DFT results

With PBEsol+DMFT, we obtain for Rh3As2 (space group P-4m2) a Sommerfeld coefficient of 6.150 mJ/(mol K²). Calculations on In6Se7 (space group P21/m) with r²SCAN+rVV10 yield a C_v(50 K) of 152 J/(mol K), a C_v(100 K) of 252 J/(mol K), a C_v(200 K) of 303 J/(mol K), a C_v(298 K) of 315 J/(mol K), a C_v(600 K) of 321 J/(mol K) and a C_v(1000 K) of 324 J/(mol K). Calculations on Er(SeO3)F (space group P21/c) with r2SCAN meta-GGA yield a lattice vibrational entropy at 50 K of 10.8 J/(mol K), a lattice vibrational entropy at 100 K of 37.8 J/(mol K), a lattice vibrational entropy at 200 K of 91.2 J/(mol K), a lattice vibrational entropy at 298 K of 133.8 J/(mol K), a lattice vibrational entropy at 600 K of 224.4 J/(mol K) and a lattice vibrational entropy at 1000 K of 297.6 J/(mol K). With r²SCAN+rVV10, we obtain for La6Bi2SbTe3 (space group C2/m) an E above hull of 2 meV/atom, an E_coh per atom of 5.04 eV per atom, a density of states at the Fermi level of 0.44 per eV per atom, a γ_band of 12.5 mJ/(mol K²), a density of 6.98 g/cc and a ΔH_f (incl. SOC) of -1.630 eV per atom. Calculations on Nb2S9 (space group P-1) with r²SCAN+rVV10 yield a C_v(50 K) of 50 J/(mol K), a C_v(100 K) of 118 J/(mol K), a C_v(200 K) of 202 J/(mol K), a C_v(298 K) of 235 J/(mol K), a C_v(600 K) of 264 J/(mol K) and a C_v(1000 K) of 271 J/(mol K). Calculations on amorphous antimony-selenium (17 at.% Sb and 83 at.% Se) with r²SCAN+rVV10 yield a phonon entropy at 300 K of 5.42 k_B per atom and a zero-point energy of 22.9 meV/atom. Calculations on PdRh3Ni (space group Cm) with PBEsol+DMFT yield a Sommerfeld coefficient of 26.885 mJ/(mol K²). Calculations on EuCoAs2 (space group Cmcm) with r2SCAN meta-GGA yield an E above hull of 22 meV/atom, an E_coh per atom of 3.93 eV per atom, a density of states at the Fermi level of 0.67 per eV per atom, a γ_band of 6.32 mJ/(mol K²) and a density of 7.95 g/cc. Calculations on KCuO (space group I4/mmm) with r2SCAN meta-GGA yield a C_v(50 K) of 20.7 J/(mol K), a C_v(100 K) of 41.4 J/(mol K), a C_v(200 K) of 57.6 J/(mol K), a C_v(298 K) of 64.8 J/(mol K), a C_v(600 K) of 71.7 J/(mol K) and a C_v(1000 K) of 73.8 J/(mol K). Calculations on NbRuSi2 (space group Pnma) with PBEsol, harmonic, at constant volume yield a vibrational heat capacity at 298 K from PBEsol harmonic phonon calculations of 87.2 J/(mol K). With PBEsol+DMFT, we obtain for CrMoP2 (space group P-3m1) a Sommerfeld coefficient of 7.396 mJ/(mol K²). Calculations on Ga2VMoO6 (space group C2/c) with r²SCAN+U yield a lattice vibrational entropy at 50 K of 9 J/(mol K), a lattice vibrational entropy at 100 K of 39 J/(mol K), a lattice vibrational entropy at 200 K of 113 J/(mol K), a lattice vibrational entropy at 298 K of 179 J/(mol K), a lattice vibrational entropy at 600 K of 326 J/(mol K) and a lattice vibrational entropy at 1000 K of 446 J/(mol K). With r2SCAN meta-GGA, we obtain for Ba3Sr3As4P2 (space group P-62m) a lowest zone-center optical phonon frequency (negative if imaginary) of 77.57 cm-1, an average linear thermal expansion coefficient at 300 K of 11.93 ppm/°C, a Grüneisen parameter at 300 K of 1.194, a constant-pressure heat capacity at 300 K of 292.1 J/(mol K) and an absolute entropy at 298.15 K of 483.8 J/(mol K). Calculations on Mg6RhAg2 (space group P-3m1) with PBEsol+DMFT yield a Sommerfeld coefficient of 8.658 mJ/(mol K²). With r²SCAN+D4, harmonic, we obtain for GeTe2 (space group P63mc) a ratio of the frequencies just above and just below the lowest phonon gap in r2SCAN (1 for a gapless spectrum) of 1, a vibrational zero-point energy at the r²SCAN level of 17.8 meV/atom and a vibrational entropy S_vib at 298 K (r2SCAN) of 142.8 J/(mol K). Calculations on the NiCo2Ge2 (11-20) surface (space group P-6m2) (7.7 Å thick) with PBEsol+DMFT (remark: not the ground state) yield a Sommerfeld coefficient of 34.825 mJ/(mol K²).